AuGeAs (space group Cc) by r2SCAN with spin-orbit coupling -> spin splitting at the bottom of the conduction band with the r2SCAN meta-GGA 91 meV, single-axis spin fraction at the valence band edge in r²SCAN 72 %, r2SCAN spin splitting at the valence band maximum 95 meV, Rashba parameter at the VBM (r2SCAN) 1.71 eV Å, r2SCAN VBM valley splitting 0.000 meV